First-principles data

According to HSE06, the Ta-Si pair (TaZr–SiZr) in baddeleyite (zirconium oxide) (remark: some electrons of Si_Zr–Ta_Zr(-2) may be the host's own) has a net spin moment (charge -2) of 1 μB.
At the r2SCAN+SOC level, TaFe$_{4}$Ag (space group F$\bar{4}$3m) shows a spin magnetisation of 1.23 T.